crystal  space group  method  result
trigonal Zr10Ge7  #162  DFT-r2SCAN  E above hull 19 meV per atom; atomisation energy per atom 5.83 eV per atom; DOS at the Fermi level 0.46 per eV per atom; band-structure Sommerfeld coefficient γ_band 18.4 mJ/(mol K²); D_calc 7.09 g/cc
hexagonal ZrNi2In3  #191  PBEsol+DMFT  linear specific heat coefficient γ 8.100 mJ/(mol K²)